Calculated properties

[r2SCAN+U and HSE06] rhombohedral CaFe2Sb2(PO4)6 (R-3): optical dielectric constant = 2.92, ionic contribution to the dielectric constant = 5.06, index of refraction = 1.71, refractive index anisotropy (Δn) = 0.013, below-bandgap Fresnel reflectance = 0.068, electronic contribution to the polarizability = 41.3 Å³ per formula unit
[PBEsol+U] rhombohedral Sr3CaIrO6 (R-3c): optical dielectric constant = 6.44, ionic contribution to the dielectric constant = 9.01, index of refraction = 2.54, refractive index anisotropy (Δn) = 0.052, below-bandgap Fresnel reflectance = 0.189, electronic contribution to the polarizability = 23.7 Å³ per formula unit
[HSE] tetragonal WOBr4 (tungsten tetrabromide oxide) (I4): optical dielectric constant = 5.40, index of refraction = 2.32, refractive index anisotropy (Δn) = 0.215, below-bandgap Fresnel reflectance = 0.159, electronic contribution to the polarizability = 22.3 Å³ per formula unit
[PBEsol+U] monoclinic NbO2 (niobium(IV) oxide) (P21/c): optical dielectric constant = 7.59, ionic contribution to the dielectric constant = 8.80, index of refraction = 2.75, refractive index anisotropy (Δn) = 0.265, below-bandgap Fresnel reflectance = 0.218, electronic contribution to the polarizability = 5.45 Å³ per formula unit; vs expt.: NbO2 (low-temperature phase (distorted rutile), I41/a): electronic permittivity = 7.2 (in the basal plane, 298 K, IR reflectance oscillator fit)
[r²SCAN] SrBiCuS3 (P21/m): optical dielectric constant = 7.48, ionic contribution to the dielectric constant = 22.6, index of refraction = 2.73, refractive index anisotropy (Δn) = 0.442, below-bandgap Fresnel reflectance = 0.216, electronic contribution to the polarizability = 23.2 Å³ per formula unit
[HSE] ZnNiP2O7 (P21/c): optical dielectric constant = 2.96, index of refraction = 1.72, refractive index anisotropy (Δn) = 0.025, below-bandgap Fresnel reflectance = 0.070, electronic contribution to the polarizability = 11.2 Å³ per formula unit
[HSE] monoclinic NaVTeO5 (P21/c): optical dielectric constant = 3.71, index of refraction = 1.93, refractive index anisotropy (Δn) = 0.178, below-bandgap Fresnel reflectance = 0.100, electronic contribution to the polarizability = 12.5 Å³ per formula unit
[HSE] spinel magnesium indate: optical dielectric constant = 3.50, index of refraction = 1.87, refractive index anisotropy (Δn) = 0.000, below-bandgap Fresnel reflectance = 0.092, electronic contribution to the polarizability = 9.72 Å³ per formula unit
[r²SCAN] Ba5Re3O15Cl (P63cm): optical dielectric constant = 3.58, ionic contribution to the dielectric constant = 8.04, index of refraction = 1.89, refractive index anisotropy (Δn) = 0.061, below-bandgap Fresnel reflectance = 0.095, electronic contribution to the polarizability = 44.9 Å³ per formula unit
[HSE] C24H20BRb (I-42m): optical dielectric constant = 2.68, index of refraction = 1.64, refractive index anisotropy (Δn) = 0.014, below-bandgap Fresnel reflectance = 0.058, electronic contribution to the polarizability = 41.4 Å³ per formula unit
[HSE] cubic Cr3B7O13Cl boracite: optical dielectric constant = 3.21, index of refraction = 1.79, refractive index anisotropy (Δn) = 0.000, below-bandgap Fresnel reflectance = 0.080, electronic contribution to the polarizability = 22.5 Å³ per formula unit
[r2SCAN+U and HSE06] monoclinic BaMn3(P2O7)2 (P21/c): optical dielectric constant = 2.78, ionic contribution to the dielectric constant = 5.15, index of refraction = 1.67, refractive index anisotropy (Δn) = 0.027, below-bandgap Fresnel reflectance = 0.063, electronic contribution to the polarizability = 25.0 Å³ per formula unit